Calculated properties

Task: estimate the r²SCAN result for a (201)-oriented Nb6InSb surface in #200.
Answer: work function φ 4.1 eV